Calculated properties

With PET-OMat-S (machine-learned potential), we obtain for La₂Mn₃AuSi₄ in P4̄m2, tetragonal a lowest ω_opt(Γ) (< 0 if imaginary) of 81.43 cm-1.